Simulation summary

formula  space group  system  functional  remark  result  experiment
intermetallic MgZnAl  Pnma, #62  -  r2SCAN  -  reflectance dip wavelength 720 nm; reflectance R(λ_dip) 68 %  -
intermetallic Nb4Ir5Ga  Pmmm, #47  -  r2SCAN  -  400–700 nm absorption cross section per volume of a sphere in water in the small-particle limit 9.0 μm²/μm³; 700–1350 nm absorption cross section per volume of a sphere in water in the small-particle limit 5.7 μm²/μm³  -
scandium vanadium carbide (Sc2V2C3)  C2/m, #12  -  r2SCAN  -  incompressibility 171 GPa  -
Cu2HgGeTeS3  Cm, #8  300 K  r2SCAN  -  lattice thermal conductivity (kL) 1.2 W m-1 K-1; lattice thermal conductivity without isotope scattering 1.2 W m-1 K-1; lattice thermal conductivity of a polycrystal with 100 nm grains 0.83 W m-1 K-1; lattice thermal diffusivity 0.69 mm²/s; heat capacity at constant volume (Cv) 1.76 MJ/(m³ K); heat-capacity-weighted anharmonic phonon linewidth as a percentage of frequency 4.2  -
copper silver vanadium oxide (CuAg3V4O12)  Immm, #71  -  PBEsol  -  cell volume per atom 10.0 Å³ per atom  -
titanium antimonide (Ti2Sb)  P63/mmc, #194  -  MACE-MPA-0 (machine-learned potential)  -  incompressibility 128 GPa  -
glassy SiO2–Al2O3 (83 mol% SiO2, 17 mol% Al2O3)  -  -  r2SCAN+rVV10  a learned potential made the glass  material density 2.374 g/cc; elastic modulus 74.148 GPa; mean number of nearest neighbours around a cation 4.053; mean bond distance 1.662 Å; formation energy per atom -2.999 eV/atom  -
KTl3F4  Pm  -  PBEsol  -  E_form -1.91 eV/atom  -
yttrium thorium silicide (Y2ThSi4)  Immm, #71  -  r2SCAN  -  DOS at the Fermi level (SOC included) 0.36 per eV per atom  -
radium strontium tantalum oxide (RaSrTa2O7)  Immm, #71  -  r2SCAN  -  convex hull distance ΔE_hull 0.0 meV/atom; atomisation energy per atom 6.85 eV/atom; D_calc 8.02 g/cc; E_form (SOC) -3.296 eV/atom  -
lead titanium oxide (Pb3Ti2O7)  Cmc21, #36  -  r2SCAN+rVV10  -  cell volume per atom 13.6 Å³ per atom  -
half-Heusler LaPdBi  -  -  r2SCAN+D3  -  orientation-averaged shear modulus G 36.6 GPa; aggregate Young's modulus 95.2 GPa; ν (polycrystalline) 0.301; elastic stiffness constant C11 142 GPa; elastic stiffness constant C12 49.0 GPa; elastic stiffness constant C13 49.0 GPa  Young's modulus = 83 GPa (half-Heusler, polycrystal, spark plasma sintered, PEM)
strontium gold germanide (SrAu6Ge4)  I-42m, #121  -  r2SCAN  -  hyperbolic bandwidth 0.00 eV; mean interband ε″ (800–2500 nm) 62  -
CaMg2(PO4)2  P-3, #147  -  r2SCAN  -  static dielectric constant 6.7  -
intermetallic CaHf2Ir3  P4/mmm, #123  -  r2SCAN  -  DOS at the Fermi level (SOC included) 0.43 per eV per atom; cohesion energy calculated with SO coupling 6.41 eV/atom  -
C30H20Cl2  P-1, #2  -  r2SCAN+rVV10  -  conduction-band effective mass 3.60 m_0  -
Cs2Ge3I8  C2/m, #12  -  r2SCAN+rVV10  -  calculated direct gap Eg,dir with spin-orbit coupling included 2.58 eV  -
Np2O4F  C2/m, #12  -  r2SCAN+U  -  partial DOS of Np 6d states at EF per eV and Np atom 0.012; partial DOS of Np 5f states at EF per eV and Np atom 0.36; partial DOS of O 2p states at EF per eV and O atom 0.060; partial DOS of F 2p states at EF per eV and F atom 0.006  -
Sr2Fe(CN)2  Ibam, #72  -  r2SCAN + SOC  -  VB spin splitting 0.00 meV; linear spin-splitting coefficient for holes 0.00 eV Å; SOC-induced conduction-band spin splitting 0.00 meV; conduction band spin splitting parameter αc 0.00 eV Å  -
K3Ca2SbO6  C2/m, #12  -  r2SCAN  -  E(VB) − E(VB−1) 0.04 eV  -
francium cesium lead fluoride (FrCsPb2F6)  Fm-3m, #225  ε_biax = -2.4% in the (111) plane  TASK  -  calculated Eg^dir 4.582 eV  -
ordered Ga0.4Al0.6N  I4/mmm, #139  -  r2SCAN  -  min. optical phonon freq. at Γ (imag. as negative) 125.0 1/cm; isotropic average of the lattice thermal conductivity tensor at room temperature 24.64 W m-1 K-1; phonon thermal conductivity perpendicular to the c-axis at room temperature 27.06 W m-1 K-1; κl,avg (300 K, no isotope scattering) 24.81 W m-1 K-1  -
FeNi4Pt3  Immm  -  r2SCAN  -  stiffness coefficient c11 301 GPa; stiffness coefficient c12 181 GPa; stiffness coefficient c13 183 GPa; stiffness coefficient c22 330 GPa; stiffness coefficient c23 184 GPa; stiffness coefficient c33 318 GPa  -
TaSn3S6Se2  -  neutral Sn-site vacancy (next to 6 S) in a sheet, cell size N_atoms = 36  PBEsol  -  near-Fermi-level density of states (DOS, window half-width ≈ 0.4 eV) 0.252 states/eV per atom  -